Computed values

Q: What does DFT (PBEsol) give for Hf$_{2}$Mn$_{3}$Ge (P6$_{3}$/mmc)?
A: The unit cell volume is 168.5 Å³, the number of formula units Z is 2 and the volume per atom is 14.04 Å³.

Q: What does DFT (PBE) give for Al$_{4}$As$_{3}$P (Pm$\bar{3}$m)?
A: The unit cell volume is 145.0 Å³ and the number of atoms in the cell is 8.

Task: estimate the SevenNet-l3i5 (machine-learned potential) result for calcium carbide (CaC$_{2}$) (Cmcm).
Answer: cell volume (Z = 4) 156.9 Å³

Task: estimate the PBE0 result for AlIn3NP3 (Cm).
Answer: unit-cell volume 338.7 Å³ and number of formula units Z 2

Q: What does DFT (PBEsol) give for LaCoH$_{5}$ (Immm)?
A: The cell volume (14 atoms) is 118.6 Å³.

Task: estimate the DFT-LDA result for MnTe (R-3m).
Answer: volume of the unit cell (hexagonal axes, Z = 3) 134.2 Å³

Task: estimate the rev-vdW-DF2 result for PoSe$_{2}$ (R$\bar{3}$m).
Answer: unit cell volume (hexagonal axes) 527.0 Å³ and number of formula units Z 6

Q: What does r2SCAN meta-GGA give for NaRa$_{2}$NpO$_{6}$ (Fm$\bar{3}$m)?
A: The cell volume (Z = 4) is 654.8 Å³.

Task: estimate the MACE-MPA-0 (a learned potential that was trained on PBE), at its own relaxed structure and not DFT's result for beta-K2SO4-type barium orthosilicate.
Answer: volume of the unit cell (Z = 4) 466.8 Å³

Q: What does WC give for SrMg$_{2}$Zn$_{2}$ (C2/m)?
A: The unit cell volume (Z = 2) is 239.2 Å³.

Q: What does r2SCAN meta-GGA give for Ti$_{5}$CuSb$_{2}$ (I4/mcm)?
A: The cell volume (Z = 4) is 556.2 Å³ and the volume per atom is 17.38 Å³.

Task: estimate the SevenNet-0 (machine-learned potential) result for MgCuO₂ (P6̄m2, #187).
Answer: conventional cell volume 45.14 Å³ and number of formula units Z 1

Task: estimate the SevenNet-0 (machine-learned potential) result for LaPtSi2 (Cmcm).
Answer: unit cell volume 314.0 Å³ and number of atoms in the cell 16

Task: estimate the SevenNet-l3i5 (machine-learned potential) result for In3GaO6 (R-3).
Answer: cell volume (hexagonal axes) 746.3 Å³ and number of atoms in the cell 60

Q: What does PBE+U give for BaFeVF$_{7}$ (C2)?
A: The unit cell volume (Z = 4) is 569.6 Å³ and the volume per atom is 14.24 Å³.

Task: estimate the DFT (PBEsol) result for K3Nb5O10 (C2).
Answer: unit cell volume 497.9 Å³ and number of formula units Z 2

Q: What does r2SCAN meta-GGA give for Li$_{4}$Mg (R$\bar{3}$m)?
A: The unit cell volume (hexagonal axes) is 316.6 Å³ and the number of formula units Z is 3.

Q: What does r2SCAN meta-GGA give for Ga$_{5}$P$_{2}$As$_{3}$ (Imm2)?
A: The unit-cell volume is 433.8 Å³, the number of atoms in the cell is 20 and the volume per atom is 21.69 Å³.

Task: estimate the MACE-MPA-0+D3(BJ) (machine-learned potential) result for Li$_{2}$BiNbO$_{6}$ (R3).
Answer: unit cell volume (hexagonal axes) 339.6 Å³, number of atoms in the cell 30 and volume per atom 11.32 Å³

Task: estimate the r2SCAN meta-GGA result for PdPbF$_{6}$ (R$\bar{3}$m).
Answer: volume of the conventional unit cell (hexagonal axes, Z = 3) 320.1 Å³

Task: estimate the PET-OMat-S (machine-learned potential) result for Nb$_{3}$TiC$_{2}$ (Cm).
Answer: cell volume V (12 atoms) 168.3 Å³

Task: estimate the PET-OMat-S (machine-learned potential) result for CdBe3S3Te (R3m).
Answer: unit cell volume (hexagonal axes, Z = 3) 459.6 Å³

Q: What does r2SCAN meta-GGA give for Ba$_{2}$PtSn$_{3}$ (Pmm2)?
A: The cell volume V (6 atoms) is 199.0 Å³.

Q: What does r²SCAN+SOC give for ZrSi$_{2}$O$_{6}$ (C222)?
A: The conventional cell volume (Z = 2) is 306.7 Å³.